First-principles data

At the HSE06+SOC level, free holes in Sr2SiO4 in Fddd shows a largest ratio of power factor to scattering time at 300 K of 17 ×10¹⁰ W/(m K² s), a largest ratio of power factor to scattering time at 600 K of 22 ×10¹⁰ W/(m K² s) and a largest ratio of power factor to scattering time at 900 K of 24 ×10¹⁰ W/(m K² s). According to HSE06+SOC, free holes in BaCN2 in R-3c has a largest ratio of power factor to scattering time at 300 K of 19 ×10¹⁰ W/(m K² s), a largest ratio of power factor to scattering time at 600 K of 30 ×10¹⁰ W/(m K² s) and a largest ratio of power factor to scattering time at 900 K of 33 ×10¹⁰ W/(m K² s). At the r2SCAN+SOC level, electrons in α-quartz SiO2 in P3221 shows a largest ratio of power factor to scattering time at 300 K of 3.0 ×10¹⁰ W/(m K² s), a largest ratio of power factor to scattering time at 600 K of 8.2 ×10¹⁰ W/(m K² s) and a largest ratio of power factor to scattering time at 900 K of 15 ×10¹⁰ W/(m K² s). According to r2SCAN+SOC, electrons in ZnSiN2 in I-42d has a largest ratio of power factor to scattering time at 300 K of 4.6 ×10¹⁰ W/(m K² s), a largest ratio of power factor to scattering time at 600 K of 13 ×10¹⁰ W/(m K² s) and a largest ratio of power factor to scattering time at 900 K of 25 ×10¹⁰ W/(m K² s). At the HSE06+SOC level, free holes in ordered Sr0.8Ca0.2S in I4/mmm shows a (PF/τ)_max (300 K, abs(S) ≥ 100 μV/K) of 7.4 ×10¹⁰ W/(m K² s). According to r2SCAN+SOC, holes in La2MgPtO6 in R-3 has a largest ratio of power factor to scattering time at 300 K of 13 ×10¹⁰ W/(m K² s), a largest ratio of power factor to scattering time at 600 K of 16 ×10¹⁰ W/(m K² s) and a largest ratio of power factor to scattering time at 900 K of 14 ×10¹⁰ W/(m K² s). According to HSE06+SOC, electron transport in monoclinic VLiO3 in C2/c (remark: The electrons are so heavy that they may hop rather than move in bands, which the calculation assumes) has a largest ratio of power factor to scattering time at 300 K of 8.6 ×10¹⁰ W/(m K² s), a largest ratio of power factor to scattering time at 600 K of 12 ×10¹⁰ W/(m K² s) and a largest ratio of power factor to scattering time at 900 K of 13 ×10¹⁰ W/(m K² s). According to HSE06+SOC, electron transport in Ir2SrB2 in Fddd has a largest ratio of power factor to scattering time at 600 K of 0.018 ×10¹⁰ W/(m K² s) and a largest ratio of power factor to scattering time at 900 K of 0.073 ×10¹⁰ W/(m K² s).